Simulation summary

When NiRu2Ir3 in P21/m is calculated with r2SCAN, the calculated energy gap including spin-orbit interaction is 0.00 eV. We ran HSE06 on a random alloy of Mg0.889Zn0.111Se in F-43m and found that its calculated energy gap including spin-orbit interaction is 3.37 eV and its calculated bandgap bowing coefficient b is 0.50 eV.